Computed values

Compound, Space group, Method, Result
NaLiPdF6, P42nm, r2SCAN meta-GGA, cell volume V (Z = 2) 220.1 Å³
VP₂O₇, P2₁/c, r2SCAN+U, cell volume V (40 atoms) 510.0 Å³
Pr7Ir2Sb2P4, P-3m1, r2SCAN meta-GGA, cell volume V (Z = 1) 410.6 Å³
YPtAl, P-62m, DFT-LDA, cell volume V 169.5 Å³; number of formula units Z 3
Cu₈AgAl₄, Pmm2, r2SCAN meta-GGA, cell volume V (Z = 1) 172.2 Å³
NbWMo₂Se₈, Pmm2, HSE06+D3(BJ), cell volume V (Z = 1) 229.9 Å³
wurtzite CdS, P6₃mc, Stillinger-Weber (force field), cell volume V 99.33 Å³; number of atoms in the cell 4
TaW2N3, R32, r2SCAN meta-GGA, "cell volume V (hexagonal axes, Z = 3) 186.7 Å³; volume per atom 10.37 Å³"
AgZnSbO₄, I-4, GGA-PBEsol, cell volume V (Z = 2) 224.6 Å³
Fe2Co3Al, P2/m, GGA-PBEsol, cell volume V 66.56 Å³; number of formula units Z 1
La₅Rh₃Se₂, P-3m1, r2SCAN meta-GGA, cell volume V (Z = 1) 271.2 Å³
Mg₂IrCuN₂, Pmmm, r2SCAN meta-GGA, cell volume V (6 atoms) 80.51 Å³